Calculated properties

MgV2O6 [C2/m], -3.6% uniaxial strain along [100] by r2SCAN meta-GGA (remark: doubtful: a label or description may not fit the structure that was computed) → lowest Γ-point phonon frequency excluding acoustic modes (imaginary reported as negative) 112.7 1/cm, average high-frequency dielectric constant 4.008
Cs2BiOF5 [#107] by evGW0@r2SCAN → calculated bandgap 5.61 eV
Ca4Nd4Cu3Al2O16 [#139] by r2SCAN meta-GGA → bulk modulus B 159 GPa
Ca2Au4Ga3Bi [#115] by r2SCAN meta-GGA → E_f -0.52 eV/atom
Pb2HfSnO6 [#44] by r2SCAN meta-GGA → orientationally averaged effective hole mass (harmonic average) 1.653 m_e
ZrIrCoAl [#216], +1.2% biaxial strain parallel to (001) by DFT (PBEsol) → density of states within about 0.2 eV of the Fermi energy 0.384 states/eV per atom, Fermi velocity averaged over the Fermi surface 3.588 10⁵ m/s, spin polarization P close to the Fermi level 57.73 %, maximum local spin moment 0.955 Bohr magnetons, strain energy per atom 3.373 meV per atom, mean biaxial stress (tension positive) 2.950 GPa
Ca2IrGa6 [C2/m] by r2SCAN meta-GGA → C46 17.9 GPa
Nb5Cr [P4/mmm] by DFT (PBEsol) (remark: without LO-TO splitting) → ω_max(Γ) 249 1/cm
La2Pt4CuGe3 [#115] by r2SCAN meta-GGA → unscreened Drude plasma energy 4.13 eV, lowest bare plasma energy over all polarisations 2.63 eV, energy of the lowest plasmon mode 13.56 eV, fraction of incident sunlight absorbed by an opaque specimen 45 %, visible light transmittance of a 10 nm film 31 %, spectral extent of optical hyperbolicity 0.00 eV
CrTiO4 [#12] by r2SCAN + spin-orbit coupling → MCA constant 0.20 MJ/m³, E_MCA 0.086 meV per magnetic atom, μ₀H_a 1.5 T, magnetic hardness parameter √(K/(μ₀M_s²)) 1.48, upper bound on (BH)_max 23 kJ/m³, spin-only saturation magnetization μ₀M_s 0.34 T
SmTaO4 [#36] by r2SCAN meta-GGA → volume 13.3 Å3/atom
BaGeV2O8 [P-3] by r2SCAN meta-GGA → root-mean-square displacement of Ba along one axis at 298 K 0.112 Å, root-mean-square displacement of Ge along one axis at 298 K 0.075 Å, root-mean-square displacement of V along one axis at 298 K 0.077 Å, root-mean-square displacement of O along one axis at 298 K 0.106 Å
amorphous Sn0.51Ga0.3Hf0.19O1.85 by r2SCAN+rVV10 (remark: a learned potential made the glass) → optical dielectric constant 4.10, ε_static 14.4
C14H20MnN2O10 [#2] by r2SCAN+D3(BJ) → arithmetic mean of the Voigt and Reuss shear moduli 8.64 GPa, polycrystalline Young's modulus (Hill) 22.63 GPa, maximum local spin moment 4.426 Bohr magnetons, Hill-averaged Poisson ratio 0.310
HfPdGe [#11] by r2SCAN meta-GGA → avg. Bader charge (Hf) 1.66 e, avg. Bader charge (Pd) -0.81 e, avg. Bader charge (Ge) -0.85 e
Li3SmBi2 [#164] by r2SCAN + spin-orbit coupling (remark: The undoped crystal's own electrons and holes change the coefficient by 10 μV/K or more up to 10²⁰ per cm³ at 300 K, up to 10²⁰ at 600 K and up to 10²⁰ at 900 K, and the second set's often at heavier doping and lower temperature too. Those values, of which some even have their sign reversed, hang on the overlap, and on giving electrons and holes the same relaxation time. r2SCAN can close a real gap. In the DFT code and without spin-orbit coupling, HSE06 gives these bands no gap) → n_i(300 K) 1.9e+20 cm⁻³, n_i(600 K) 2.1e+20 cm⁻³, n_i(900 K) 2.6e+20 cm⁻³